Calculated properties

Task: estimate the rev-vdW-DF2 result for H2Hg2O3 in P-3m1.
Answer: unit-cell volume 85.36 Å³, number of formula units Z 1 and volume per atom 12.19 Å³

Task: estimate the PET-OMat-S (machine-learned potential) result for SrPdSb in P63/mmc.
Answer: cell volume 167.1 Å³, number of formula units Z 2 and volume per atom 27.85 Å³

Task: estimate the DFT-PBE result for B2 MgTl in Pm-3m.
Answer: unit cell volume (Z = 1) 50.00 Å³

Task: estimate the MACE-MPA-0 (machine-learned potential) result for NiCuAl in Imma.
Answer: conventional cell volume (12 atoms) 153.8 Å³

Q: What does DFT-r2SCAN give for Cd3Ga2Si2As4S4 in P-4?
A: The volume of the conventional unit cell is 351.4 Å³, the number of formula units Z is 1 and the volume per atom is 23.43 Å³.

Task: estimate the DFT-PBE result for Ga2SbAs3 in Imm2.
Answer: cell volume V 312.5 Å³, number of formula units Z 2 and volume per atom 26.04 Å³

Task: estimate the PET-OMat-S (machine-learned potential) result for Ge7Si3 in Imm2.
Answer: unit cell volume 453.7 Å³ and number of formula units Z 2

Q: What does DFT-PBEsol give for Ag5Cl3I2 in Immm?
A: The conventional cell volume is 457.3 Å³ and the number of formula units Z is 2.

Task: estimate the r2SCAN+U result for VO2 in C2/c.
Answer: unit cell volume (Z = 8) 286.3 Å³

Task: estimate the SevenNet-l3i5 (machine-learned potential) result for Mg4STe3 in Amm2.
Answer: unit cell volume 502.3 Å³ and number of formula units Z 2

Task: estimate the r2SCAN+rVV10 result for TaSe4 in P4/mcc.
Answer: unit cell volume 223.9 Å³ and number of formula units Z 2

Q: What does DFT-r2SCAN give for KSrBi2O6 in I-42m?
A: The cell volume is 300.2 Å³, the number of atoms in the cell is 20 and the volume per atom is 15.01 Å³.